With r²SCAN+U, we obtain for MnVO4 (space group I41md) a magnetic moment of 4.00 μB per formula unit.
Calculations on Cs8Ta6O19 (space group I4/m) with r²SCAN yield a magnetic moment of 0.00 μB per formula unit.
Calculations on Ru4SiPd (space group P-6m2) with PBE (remark: another spin order may be lower) yield a magnetic moment of 1.72 μB per formula unit.
With r²SCANh, we obtain for Pb2AlSbO6 (space group Fm-3m) a magnetic moment of 0.00 μB per formula unit.
Calculations on ZrWO5 (space group Pbcm) with r²SCAN+rVV10 yield a magnetic moment of 0.00 μB per formula unit.
Calculations on shandite-type Co3Sn2S2 with revPBE yield a magnetic moment of 1.00 μB per formula unit.
Calculations on ZnIn2GeO6 (space group R3) with r²SCAN yield a magnetic moment of 0.00 μB per formula unit.
With PBE, we obtain for CsLi4Cl5 (space group Pmmn) a magnetic moment of 0.00 μB per formula unit.
Calculations on tetrarooseveltite (BiAsO4) with r²SCAN yield a magnetic moment of 0.00 μB per formula unit.
Calculations on α-NaMnO2 (space group C2/m) with PBE (remark: not the ground state) yield a magnetic moment of 4.0 μB per formula unit.
Calculations on CuTe (space group P63/mmc) with r²SCAN yield a magnetic moment of 0.00 μB per formula unit.
With r²SCAN+rVV10, we obtain for Os2OCl8 (space group P-1) a magnetic moment of 0.00 μB per formula unit.